First-principles data

1. orthorhombic Ti3Fe3Ir3In2Ga (#44): HSE energy of mixing from TiFeIrGa and TiFeIrIn in the F-43m structure 8.456 meV/atom